DFT results

Task: estimate the PBEsol+D3(BJ) result for CaRaBaSO₆ (F4̄3m).
Answer: volume 12.7 Å³ per atom

Task: estimate the r2SCAN+rVV10 result for a film of Rb₂PtS₂(001) on SiO₂(001) [P4₁2₁2].
Answer: shortest distance across 2.18 Å and interface dipole -5.89 eV

Task: estimate the r2SCAN+rVV10 result for Cs3PuSb2Te6 (C2/m).
Answer: energy of formation -0.90 eV per atom

Q: What does r2SCAN+rVV10 give for La4PdTe3 (P2/c)?
A: The field gradient Vzz (Pd) is 12.7 ×10²¹ V/m², the field gradient's asymmetry (Pd) is 0.06, the quadrupole coupling size (Pd) is 203 MHz and the highest NQR line (Pd) is 60.8 MHz.

Q: What does r²SCAN give for Bi₂Ca₂O₅ (P1̄)?
A: The electrons per atom (filled shells, Bi 6s) is 1.6, the band centre from the valence band top (filled shells, Bi 6s) is -8.17 eV, the electrons per atom (filled shells, Bi 6p) is 1.6, the band centre from the valence band top (filled shells, Bi 6p) is -3.07 eV, the electrons per atom (filled shells, O 2p) is 5.1 and the band centre from the valence band top (filled shells, O 2p) is -1.87 eV.

Q: What does SevenNet-0+D3(BJ) (machine-learned potential) give for CdCuI₃ (C2/m)?
A: The lowest optical phonon at the zone centre (negative if imaginary) is 21.68 cm⁻¹.

Q: What does SevenNet-l3i5 (machine-learned potential) give for In₅As₃S₂O (Pmm2)?
A: The bulk modulus is 32 GPa.

Task: estimate the r2SCAN+SOC result for valence-band holes in SrTeO₄ (strontium tellurate) (Pbcn).
Answer: highest power factor over relaxation time (300 K) 17 ×10¹⁰ W/(m K² s), highest power factor over relaxation time (600 K) 26 ×10¹⁰ W/(m K² s) and highest power factor over relaxation time (900 K) 25 ×10¹⁰ W/(m K² s)